Simulation summary

compound; space group; theory; net magnetic moment [μB/formula unit]
Li2NiSi2; I41/amd; HSE06; 0.00